DFT results

formula & symmetry & case & theory & result \\
\hline
VAl & P21/m & - & PBEsol+DMFT & maximum dynamically screened moment of a d shell in the paramagnetic state 0.288 μ_B; instantaneous d-shell moment (maximum over sites) 1.905 μ_B; effective mass enhancement 1.337 \\
Pb2FeNbO6 & P4/mmm & - & PBEsol+DMFT & maximum dynamically screened moment of a d shell in the paramagnetic state 4.607 μ_B; instantaneous d-shell moment (maximum over sites) 4.646 μ_B \\
LiPd2Sb & Fm-3m & on the lattice of YPd2Sb & PBEsol+DMFT & maximum dynamically screened moment of a d shell in the paramagnetic state 0.018 μ_B; instantaneous d-shell moment (maximum over sites) 0.631 μ_B; effective mass enhancement 1.027 \\
MoFeCoGe & F-43m & - & PBEsol+DMFT & maximum dynamically screened moment of a d shell in the paramagnetic state 1.212 μ_B; instantaneous d-shell moment (maximum over sites) 1.992 μ_B \\
TiZnSn & P63/mmc & - & PBEsol+DMFT & maximum dynamically screened moment of a d shell in the paramagnetic state 0.612 μ_B; instantaneous d-shell moment (maximum over sites) 1.788 μ_B; effective mass enhancement 1.485 \\
V5O12 & P1 & titanium incorporated on the vanadium sublattice (site 5 of 5), 20% Ti & PBEsol+DMFT & maximum dynamically screened moment of a d shell in the paramagnetic state 0.079 μ_B; instantaneous d-shell moment (maximum over sites) 1.469 μ_B \\
Fe2TeSeS2 & Pm & +2% biaxial strain in the (100) plane & PBEsol+DMFT & maximum dynamically screened moment of a d shell in the paramagnetic state 0.246 μ_B; instantaneous d-shell moment (maximum over sites) 1.656 μ_B \\
HfZr2Ti2N5 & I4mm & - & PBEsol+DMFT & maximum dynamically screened moment of a d shell in the paramagnetic state 0.161 μ_B; instantaneous d-shell moment (maximum over sites) 1.458 μ_B \\
GeTiO4 & Cc & - & PBEsol+DMFT & maximum dynamically screened moment of a d shell in the paramagnetic state 0.046 μ_B; instantaneous d-shell moment (maximum over sites) 1.203 μ_B \\
MoAl12 & Im-3 & - & PBEsol+DMFT & maximum dynamically screened moment of a d shell in the paramagnetic state 0.058 μ_B; instantaneous d-shell moment (maximum over sites) 1.694 μ_B; effective mass enhancement 1.015 \\
PdFeOTe & P4/nmm & -1% uniaxial strain along [110] & PBEsol+DMFT & maximum dynamically screened moment of a d shell in the paramagnetic state 3.083 μ_B; instantaneous d-shell moment (maximum over sites) 3.230 μ_B \\
Sc2CoRh3Sn2 & Fmmm & -1.5% uniaxial strain along [100] & PBEsol+DMFT & maximum dynamically screened moment of a d shell in the paramagnetic state 0.409 μ_B; instantaneous d-shell moment (maximum over sites) 1.449 μ_B; effective mass enhancement 1.308 \\
Cs2CrBr6 & Fm-3m & +2% uniaxial strain along [110] & PBEsol+DMFT & maximum dynamically screened moment of a d shell in the paramagnetic state 3.129 μ_B; instantaneous d-shell moment (maximum over sites) 3.368 μ_B \\
Mo2Co3Ag2 & R3m & - & PBEsol+DMFT & maximum dynamically screened moment of a d shell in the paramagnetic state 1.634 μ_B; instantaneous d-shell moment (maximum over sites) 1.879 μ_B \\
B20 PtAl & - & manganese incorporated on the platinum sublattice, 12.5% Mn & PBEsol+DMFT & maximum dynamically screened moment of a d shell in the paramagnetic state 3.213 μ_B; instantaneous d-shell moment (maximum over sites) 3.395 μ_B \\
hexagonal Ni3In & - & - & PBEsol+DMFT & maximum dynamically screened moment of a d shell in the paramagnetic state 0.177 μ_B; instantaneous d-shell moment (maximum over sites) 1.002 μ_B; effective mass enhancement 1.855 \\